| Crystal | Space group | Theory | Result |
|---|---|---|---|
| W2IrCu | Fmmm | HISS | conventional cell volume (Z = 4) 226.6 Å³ |
| SrGa<sub>2</sub> (strontium digallide) | No. 191 | SCAN | cell volume 76.75 Å³; number of formula units Z 1; volume per atom 25.59 Å³ |
| MoPt2-type CrNi<sub>2</sub> | - | PBEsol | unit-cell volume (6 atoms) 62.95 Å³ |
| Na<sub>3</sub>VO<sub>4</sub> (trisodium orthovanadate) | No. 121 | r2SCAN | unit cell volume (Z = 2) 234.2 Å³ |
| LiPO2F2 | C2/m | r2SCAN | volume of the unit cell (24 atoms) 358.6 Å³ |
| trigonal lithium metaniobate | - | PBEsol | unit-cell volume (hexagonal axes, Z = 6) 315.2 Å³ |
| ScGaN2 | Pna21 | r2SCAN | volume of the unit cell 204.2 Å³; number of atoms in the cell 16 |
| MoAg | No. 65 | PBEsol | volume of the conventional unit cell (Z = 2) 62.71 Å³; volume per atom 15.68 Å³ |